First-principles data

According to r2SCAN+rVV10, C$_{14}$H$_{14}$F$_{3}$NO$_{2}$ (P$\bar{1}$) has an energy above hull of 247 meV/atom, a cohesive energy of 4.89 eV/atom and a density of 1.57 g/cm³.
At the r2SCAN+rVV10 level, C17H15BF2N2O2 (P-1) shows a field gradient Vzz (B) of 0.25 ×10²¹ V/m², a field gradient's asymmetry (B) of 0.82, a quadrupole coupling size (B) of 0.246 MHz and a highest NQR line (B) of 0.136 MHz.
At the r²SCAN level, LaAgSi (P6$_{3}$/mmc) shows a field gradient Vzz (La) of -1.53 ×10²¹ V/m², a field gradient's asymmetry (La) of 0.00, a quadrupole coupling size (La) of 7.62 MHz, a highest NQR line (La) of 1.63 MHz, a field gradient Vzz (Ag) of 20.2 ×10²¹ V/m² and a field gradient's asymmetry (Ag) of 0.00.
According to r2SCAN+SOC, conduction-band electrons in calcium carbonate-IIIb has a highest power factor over relaxation time (300 K) of 9.9 ×10¹⁰ W/(m K² s), a highest power factor over relaxation time (600 K) of 15 ×10¹⁰ W/(m K² s) and a highest power factor over relaxation time (900 K) of 16 ×10¹⁰ W/(m K² s).
According to r2SCAN+rVV10, SrCaRu (C2/m) has a formation energy of 0.11 eV/atom.
At the r²SCAN level, Sr4RhAg2 (C2/m) (remark: metallic, and in good metals electrons carry most of the heat) shows a bulk over shear modulus of 2.24, a longitudinal sound speed of 3.00 km/s, a transverse sound speed of 1.59 km/s, a mean sound speed of 1.78 km/s, a Debye temperature of 164 K and a minimum lattice thermal conductivity of 0.33 W/(m K).
According to r²SCAN, EuGaSn (P6$_{3}$/mmc) has a reflectance (450 nm) of 52 %, a reflectance (550 nm) of 54 %, a reflectance (633 nm) of 55 % and a reflectance (650 nm) of 56 %.
At the PET-OMAD-S (machine-learned potential) level, VPd (Pmma) shows a lowest optical phonon at the zone centre (negative if imaginary) of 102.5 cm⁻¹.